crystal & symmetry & system & functional & remark & result & measured \\
\hline
Al₂O₃ & Pna2₁, no. 33 & - & r2SCAN meta-GGA & - & bulk modulus K 223 GPa & Al2O3 (phase not stated): bulk modulus 252.1 GPa (adiabatic, ultrasonic) \\
SrPtCl6 & R-3m & - & r2SCAN+D3(BJ) & doubtful & hole conductivity effective mass (directional harmonic mean) 3.023 mₑ & - \\
La3BiO & Pm-3m & - & r2SCAN+rVV10 & - & Re(ε) at 633 nm -1.8; ε″(633 nm) 7.0 & - \\
GdInRh₂ & P4/mmm, no. 123 & - & r2SCAN meta-GGA & - & In-site Vzz 4.21 ×10²¹ V/m²; EFG asymmetry parameter η at the In site 0.00; In quadrupolar coupling constant CQ (absolute value) 78.5 MHz; highest zero-field quadrupole resonance frequency of the In nuclei 13.1 MHz & - \\
ordered Y₃SbTe₀.₅Se₁.₅ & C2/m, no. 12 & - & r2SCAN+rVV10 & - & Im ε_inter at ħω = 0.5 eV 49; Im ε_inter at ħω = 0.75 eV 22; Im ε_inter at ħω = 1 eV 13; Im ε_inter at ħω = 1.25 eV 7.0; Im ε_inter at ħω = 1.5 eV 5.0; Im ε_inter at ħω = 2 eV 4.5 & - \\
As₃Sc₄Te(101̄0) & P6₃/mmc, no. 194 & terminated by Sc₂As₂Te over Sc₄As₂ & r2SCAN meta-GGA & - & work function 4.16 eV & - \\
Pt₃Sr₅ & P4/ncc, no. 130 & - & r2SCAN meta-GGA & - & N(EF) 0.36 per eV per atom & - \\
MoNb₃W & C2/m, no. 12 & - & r2SCAN meta-GGA & - & orbital-resolved DOS at EF for Nb 4d (eV⁻¹ per Nb atom) 0.68; orbital-resolved DOS at EF for W 5d (eV⁻¹ per W atom) 0.48; orbital-resolved DOS at EF for Mo 4d (eV⁻¹ per Mo atom) 0.45 & - \\
IrO₁₂Sc₆ & R3̄, no. 148 & - & HSE06 hybrid DFT & - & arithmetic mean of the Voigt and Reuss shear moduli 78.32 GPa; VRH-averaged elastic modulus E 205.0 GPa; second-order elastic constant C11 266.8 GPa; second-order elastic constant C12 139.6 GPa; second-order elastic constant C13 120.7 GPa; second-order elastic constant C33 311.2 GPa & - \\
fcc Zr(110) & - & film 11.0 angstroms in thickness & PET-OMAD-S (machine-learned potential) & - & E_surf 1.74 J/m² & Zr (α (hcp), P63/mmc): mean surface energy 1.9 J/m² \\
TlCuSbSe3 & P21/m & - & r2SCAN+rVV10 & - & average volume per atom 25.7 A^3/atom & - \\
Dy₂OS₂ & Pnma, no. 62 & - & r2SCAN meta-GGA & - & maximum polar LO phonon wavenumber 538 cm⁻¹ & - \\
Tl2TiF6 & P-3m1 & (10-10) surface, ending in Tl over F & r2SCAN meta-GGA & - & E_surf 0.17 J/m² & - \\
BrF₂Y & R3̄m, no. 166 & - & r2SCAN+rVV10 shifted to the HSE06 gap & - & E_onset (direct absorption, α = 1/μm) 6.22 eV; theoretical blueshift of the absorption onset from the bandgap 0.04 eV; E_onset (direct absorption, α = 10/μm) 6.40 eV; optical absorption coefficient for vertical transitions at a wavelength of 589 nm 0.00 per μm; ideal solar cell efficiency for a 0.5 μm thick absorber with direct absorption only 0.0 % & - \\
KSbSr(101̄0) & P6₃/mmc, no. 194 & film 10.0 angstroms in thickness & DFT-LDA & doubtful: it includes the strain energy of another functional's geometry & E_surf 0.92 J/m² & - \\
NaLiZnO2 & P3m1 & -2.4% uniaxial strain along [0001] & DFT (PBEsol) & - & hole conductivity effective mass (directional harmonic mean) 1.006 mₑ; E_strained − E_unstrained 2.295 meV/atom; axial stress under uniaxial loading (tensile positive) -2.593 GPa & - \\
Ca₄Cu₃Pd & Pmm2, no. 25 & - & r2SCAN meta-GGA & - & stiffness coefficient c44 26.4 GPa; stiffness coefficient c55 25.3 GPa; stiffness coefficient c66 24.7 GPa & - \\
AsCa₂PS₆ & R3, no. 146 & +1% isotropic strain within the (0001) plane & r2SCAN+D3(BJ) & - & average volume per atom 24.5 A^3/atom & - \\
Ba₂IN₂ & C2/c, no. 15 & - & PET-OMat-S (machine-learned potential) & - & arithmetic mean of the Voigt and Reuss shear moduli 16.13 GPa; VRH-averaged elastic modulus E 40.94 GPa; ν_VRH 0.269; speed of sound (longitudinal, polycrystalline) 3.176 km s⁻¹; aggregate shear-wave velocity VS 1.786 km s⁻¹; Debye characteristic temperature from elastic data 194.4 K & - \\
AuGa₂Mg₂ & C2/m, no. 12 & - & r2SCAN meta-GGA & - & (ρλ)_max (worst transport axis) 19.9 ×10⁻¹⁶ Ω m² & - \\
ordered Hg₀.₅Zn₀.₅F₂ & I4₁/a, no. 88 & - & derived from G0W0 from HSE06 & - & G₀W₀ quasiparticle gap opening relative to HSE06 1.79 eV & - \\
CdLa₂NiO₆ & R3, no. 146 & R3 configuration, 43% heteroatomic pairs & r2SCAN meta-GGA & - & heat of formation -2.37 eV per atom & - \\
Co₃TaTi₂ & P4/mmm, no. 123 & - & r2SCAN meta-GGA & - & number of electrons in occupied 3d states per Ti atom 2.9; band center ε_3d − EF of occupied Ti states -2.31 eV; number of electrons in occupied 5d states per Ta atom 4.2; band center ε_5d − EF of occupied Ta states -2.71 eV; number of electrons in occupied 3d states per Co atom 7.7; band center ε_3d − EF of occupied Co states -2.70 eV & - \\
ordered Sr₀.₅Ca₀.₅CdO₂ & Cmmm, no. 65 & - & r2SCAN meta-GGA & - & average Bader charge of Sr 1.54 e; average Bader charge of Ca 1.55 e; average Bader charge of Cd 1.18 e; average Bader charge of O -1.36 e & - \\
Ag₂MoO₄(100) & Fd3̄m, no. 227 & - & r2SCAN meta-GGA & - & E_surf 0.44 J/m² & - \\
AlAu₃Si₄Sr₂ & P4̄m2, no. 115 & - & rSCAN & - & electronic density of states near the Fermi level (within about 0.2 eV) 0.259 states/eV per atom & - \\
CoInSn₂ & Cmcm, no. 63 & NM calculation & r2SCAN meta-GGA & - & heat of formation 0.04 eV per atom & - \\
Ca₂InNSn & P4/mmm, no. 123 & - & r2SCAN meta-GGA & - & In quadrupolar coupling constant CQ (absolute value) 175 MHz; highest zero-field quadrupole resonance frequency of the In nuclei 29.2 MHz; Sn-site Vzz -20.6 ×10²¹ V/m²; EFG asymmetry parameter η at the Sn site 0.00; N-site Vzz 8.46 ×10²¹ V/m²; EFG asymmetry parameter η at the N site 0.00 & - \\
Ba₂Si & Pnma, no. 62 & - & HSE06 + spin-orbit coupling & - & a-axis electrical conductivity per relaxation time σ/τ of the undoped material at 300 K 0.0017 ×10¹⁸ per Ω m s; a-axis electrical conductivity per relaxation time σ/τ of the undoped material at 600 K 0.10 ×10¹⁸ per Ω m s; a-axis electrical conductivity per relaxation time σ/τ of the undoped material at 900 K 0.53 ×10¹⁸ per Ω m s; undoped conductivity σ along lattice vector b divided by scattering time τ at 300 K 0.0038 ×10¹⁸ per Ω m s; undoped conductivity σ along lattice vector b divided by scattering time τ at 600 K 0.21 ×10¹⁸ per Ω m s; undoped conductivity σ along lattice vector b divided by scattering time τ at 900 K 1.0 ×10¹⁸ per Ω m s & - \\
CaAlTaO5 & C2/c & interstitial H & r2SCAN with HSE06 band edges & - & (1+/1-) transition level above the valence band 4.39 eV; (1+/1-) transition level below the conduction band 1.15 eV & - \\
N₈Si₆Sr & Imm2, no. 44 & nitrogen vacancy, Wyckoff 4c, x = 0.21, y = 0, z = 0.56, in the chemical potential limit that most favors the defect & r2SCAN with HSE06 band edges & further charges may be stable & defect formation energy ΔHD,q (q = +2, EF = EV) -1.23 eV; defect formation energy ΔHD,q (q = +1, EF = EV) -0.99 eV; defect formation energy ΔHD,q (q = 0, EF = EV) 2.43 eV; defect formation energy ΔHD,q (q = -1, EF = EV) 6.21 eV; defect formation energy ΔHD,q (q = -2, EF = EV) 10.44 eV; defect formation energy ΔHD,q (q = -3, EF = EV) 14.96 eV & - \\
OSnSrTe & Pnma, no. 62 & - & r2SCAN+rVV10 & - & bulk/shear modulus ratio 1.57; longitudinal sound velocity vL 3.25 km s⁻¹; transverse sound velocity 1.91 km s⁻¹; average sound velocity 2.11 km s⁻¹; θD 213 K; minimum phonon thermal conductivity 0.45 W/(m·K) & - \\